Within RPBE+D3, In₂Ga₂AlSb₂As₃ (Cm) (remark: doubtful: it includes the strain energy of another functional's geometry) is found to have an energy of mixing ΔE_mix (reference states: In₂Ga₂AlSb₅ and In₂Ga₂AlAs₅, both in space group Cm) of 3.616 meV atom⁻¹.